Simulation summary

With r²SCAN, we obtain for Al4 As4 B1 Sb1 in Imm2, orthorhombic a min. optical phonon freq. at Γ (imag. as negative) of 58.71 1/cm, an average lattice thermal conductivity at room temperature of 19.18 W/m-K and a mean phonon thermal conductivity κph at room temperature, excluding phonon-isotope scattering of 19.30 W/m-K.
With PET-OMat-S+D3(BJ) (machine-learned potential), we obtain for Al5 Ga2 Sb7 in R3m, rhombohedral a min. optical phonon freq. at Γ (imag. as negative) of 26.71 1/cm, an average lattice thermal conductivity at room temperature of 24.65 W/m-K, a basal-plane (⊥ c) lattice thermal conductivity at room temperature of 25.86 W/m-K, a c-axis phonon thermal conductivity κph at room temperature of 22.22 W/m-K and a mean phonon thermal conductivity κph at room temperature, excluding phonon-isotope scattering of 25.07 W/m-K.